Computed values

[r2SCAN] orthorhombic Cu(AsF6)F (Imma): isochoric heat capacity (50 K) = 44.1 J/(mol K), isochoric heat capacity (100 K) = 84.6 J/(mol K), isochoric heat capacity (200 K) = 144.0 J/(mol K), isochoric heat capacity (298 K) = 176.4 J/(mol K), isochoric heat capacity (600 K) = 209.7 J/(mol K), isochoric heat capacity (1000 K) = 218.7 J/(mol K)
[r2SCAN] tetragonal NpIr2P2 (P4/nmm): energy above hull = 0.0 meV/atom, cohesive energy = 6.07 eV/atom, states at Fermi level = 0.32 per eV per atom, unenhanced Sommerfeld coefficient = 3.75 mJ/(mol K²), density = 13.9 g/cm³, formation energy with spin-orbit coupling = -0.960 eV/atom